First-principles data

When a neutral K monovacancy in monoclinic Ta$_3$K$_2$Cl$_9$ (space group C2/m, #12) (potassium-rich environment) is calculated with r2SCAN+rVV10, the unrelaxed formation energy is 3.48 eV and the change of net moment is 0.9 μB.
When an orthorhombic ordered ZrAsTe$_{0.5}$Se$_{0.5}$(010) slab (space group Imm2, #44) (outermost layer As, subsurface Zr$_2$TeSe) is calculated with DFT (r2SCAN), the surface energy is 0.5 J/m².
When tetragonal MnCrAs (space group P4/nmm, #129) is calculated with DFT (r2SCAN), the vibrational free energy (50 K) is 29 meV/atom, the vibrational free energy (100 K) is 26 meV/atom, the vibrational free energy (200 K) is 6 meV/atom, the vibrational free energy (298 K) is -24 meV/atom, the vibrational free energy (600 K) is -160 meV/atom and the vibrational free energy (1000 K) is -400 meV/atom.
We ran r2SCAN+rVV10 on orthorhombic ordered Rb$_{0.25}$K$_{0.5}$Li$_{0.25}$I (space group Cmcm, #63) and found that its calculated least direct gap is 4.36 eV and its calculated band gap with spin-orbit coupling is 4.07 eV.
When tetragonal ordered SrAu$_2$Ge$_{1.5}$Si$_{0.5}$ (space group P$\bar{4}$m2, #115) is calculated with DFT (r2SCAN), the elastic constant (C11) is 117 GPa, the elastic constant (C12) is 51.1 GPa, the elastic constant (C13) is 71.3 GPa, the elastic constant (C33) is 128 GPa, the elastic constant (C44) is 25.1 GPa and the elastic constant (C66) is 23.1 GPa.
When P-3m1 Er2O2Se(01-11) on P4/nmm BiOF(001) is calculated with r2SCAN+rVV10, the work of separation is 1.09 J/m², the shortest distance across is 2.31 Å and the interface dipole is 0.74 eV.
When triclinic GaNi$_8$P$_2$ (space group P$\bar{1}$, #2) is calculated with DFT (r2SCAN), the unscreened plasma energy of free electrons is 3.29 eV, the least unscreened plasma energy over polarisations is 2.69 eV, the lowest plasmon is 19.87 eV, the plasmonic quality −ε1/ε2 at 633 nm is 0.17, the sunlight absorbed by an opaque piece is 41 % and the daylight through a 10 nm film is 28 %.
When triclinic HgSrAs$_2$O$_7$ (space group P$\bar{1}$, #2) is calculated with DFT (r2SCAN), the gap slope with pressure is 24.3 meV/GPa, the calculated gap slope with log volume is -1.69 eV, the calculated least direct gap slope with log volume is -1.67 eV and the hydrostatic bulk modulus is 69.3 GPa.
When tetragonal ordered Hf$_{0.5}$Ti$_{0.5}$PdCuIn (space group P$\bar{4}$m2, #115) is calculated with DFT (r2SCAN), the resistivity times mean free path along worst axis is 18.8 ×10⁻¹⁶ Ω m².
When monoclinic V$_3$SrO$_8$ (space group C2/m, #12) is calculated with r2SCAN+U, the electrons per atom (filled shells, V 3d) is 2.9, the band centre from the valence band top (filled shells, V 3d) is -4.09 eV, the electrons per atom (filled shells, O 2p) is 4.8 and the band centre from the valence band top (filled shells, O 2p) is -3.25 eV.
When rhombohedral RhYCa$_3$O$_6$ (space group R$\bar{3}$c, #167) is calculated with r2SCAN+SOC, the valence spin splitting is 0.00 meV, the valence spin splitting coefficient α is 0.00 eV Å, the conduction spin splitting is 0.00 meV and the conduction spin splitting coefficient α is 0.00 eV Å.
We ran DFT (r2SCAN) on Sc4SnO (space group C2/c) and found that its elastic constant (C11) is 142 GPa, its elastic constant (C12) is 65.5 GPa, its elastic constant (C13) is 25.8 GPa, its elastic constant (C22) is 139 GPa, its elastic constant (C23) is 81.9 GPa and its elastic constant (C33) is 122 GPa.